First-principles data

cubic RhPSe (No. 198), electron carriers; r2SCAN + SOC (remark: The undoped crystal's own electrons and holes change the coefficient by 10 μV/K or more up to 10¹⁸ per cm³ at 900 K, and the second set's often at heavier doping and lower temperature too. Those values hang on the gap, and on giving electrons and holes the same relaxation time. r2SCAN usually makes a gap too narrow. HSE06 gives these bands a gap of 1.79 eV); Seebeck coefficient at 300 K (doping 1e+18 per cm³) -724 μV/K; Seebeck coefficient at 300 K (doping 1e+19 per cm³) -526 μV/K; Seebeck coefficient at 300 K (doping 1e+20 per cm³) -330 μV/K; Seebeck coefficient at 300 K (doping 1e+21 per cm³) -152 μV/K
tetragonal BiAl2Sb (No. 122), electron carriers; HSE06 + SOC; Seebeck coefficient at 300 K (doping 1e+18 per cm³) -174 μV/K; Seebeck coefficient at 300 K (doping 1e+19 per cm³) -146 μV/K; Seebeck coefficient at 300 K (doping 1e+20 per cm³) -100 μV/K; Seebeck coefficient at 300 K (doping 1e+21 per cm³) -41 μV/K
zinc-blende CdTe (No. 216), holes; HSE06 + SOC; Seebeck coefficient at 300 K (doping 1e+18 per cm³) 463 μV/K; Seebeck coefficient at 300 K (doping 1e+19 per cm³) 269 μV/K; Seebeck coefficient at 300 K (doping 1e+20 per cm³) 104 μV/K; Seebeck coefficient at 300 K (doping 1e+21 per cm³) 30 μV/K
triclinic KSb2PO12S2 (No. 2), electron carriers; r2SCAN + SOC; Seebeck coefficient at 300 K (doping 1e+18 per cm³) -619 μV/K; Seebeck coefficient at 300 K (doping 1e+19 per cm³) -421 μV/K; Seebeck coefficient at 300 K (doping 1e+20 per cm³) -224 μV/K; Seebeck coefficient at 300 K (doping 1e+21 per cm³) -64 μV/K
triclinic SnCdGeAsP (No. 1), holes; HSE06 + SOC; Seebeck coefficient at 300 K (doping 1e+18 per cm³) -24 μV/K; Seebeck coefficient at 300 K (doping 1e+19 per cm³) 143 μV/K; Seebeck coefficient at 300 K (doping 1e+20 per cm³) 74 μV/K; Seebeck coefficient at 300 K (doping 1e+21 per cm³) 31 μV/K
triclinic Mg3[BPO4(OH)3]2·6H2O (No. 2), holes; r2SCAN + SOC (remark: The holes are so heavy that they may hop rather than move in bands, which the calculation assumes); Seebeck coefficient at 300 K (doping 1e+18 per cm³) 748 μV/K; Seebeck coefficient at 300 K (doping 1e+19 per cm³) 550 μV/K; Seebeck coefficient at 300 K (doping 1e+20 per cm³) 352 μV/K; Seebeck coefficient at 300 K (doping 1e+21 per cm³) 157 μV/K
epsilon-V4Ag2O11, electron carriers; HSE06 + SOC; Seebeck coefficient at 300 K (doping 1e+18 per cm³) -633 μV/K; Seebeck coefficient at 300 K (doping 1e+19 per cm³) -435 μV/K; Seebeck coefficient at 300 K (doping 1e+20 per cm³) -238 μV/K; Seebeck coefficient at 300 K (doping 1e+21 per cm³) -61 μV/K
hexagonal AuCoS2 (No. 194), holes; r2SCAN + SOC (remark: The undoped crystal's own electrons and holes change the coefficient by 10 μV/K or more up to 10¹⁹ per cm³ at 600 K and up to 10²⁰ at 900 K, and the second set's often at heavier doping and lower temperature too. Those values, of which some even have their sign reversed, hang on the gap, and on giving electrons and holes the same relaxation time. r2SCAN usually makes a gap too narrow. HSE06 gives these bands a gap of 1.17 eV); Seebeck coefficient at 300 K (doping 1e+18 per cm³) 511 μV/K; Seebeck coefficient at 300 K (doping 1e+19 per cm³) 316 μV/K; Seebeck coefficient at 300 K (doping 1e+20 per cm³) 144 μV/K